Calculated properties

1. hexagonal La₃P₅Sc (P6₃/mcm, No. 193): r2SCAN meta-GGA bare intraband plasma frequency ħω_p 3.96 eV, minimum Drude plasma frequency over polarization directions 2.47 eV, lowest plasmon excitation energy 15.01 eV, total solar absorptance of an opaque surface 56 %, luminous transmittance of a 10 nm thick film 34 %, spectral width of the indefinite-permittivity range 0.30 eV
2. rhombohedral AsCa₃Pt₈ (R3m, No. 160): r2SCAN meta-GGA bare intraband plasma frequency ħω_p 2.94 eV, minimum Drude plasma frequency over polarization directions 2.71 eV, plasmonic quality factor −ε1/ε2 at 633 nm 0.05, total solar absorptance of an opaque surface 40 %, luminous transmittance of a 10 nm thick film 22 %, spectral width of the indefinite-permittivity range 0.00 eV